Experimentally, AlAs (sphalerite, F-43m) at ambient pressure has a linear thermal expansion coefficient of 5.2 10⁻⁶/K (300 to 1100 K, mean, from lattice parameter data). We ran LDA on zinc-blende aluminum arsenide (external pressure of 6 GPa) (remark: doubtful) and found that its mean linear thermal expansivity at room temperature is 1.244 ppm/K.